OsSe2 [Pa-3], r2SCAN-optimized structure by RPA → atomization energy per atom 4.76 eV atom⁻¹ [experimental value: cohesive energy 4.42 eV per atom (heats of formation)]
MgGa2S4 [C2/c] by r2SCAN → atomization energy per atom 3.83 eV atom⁻¹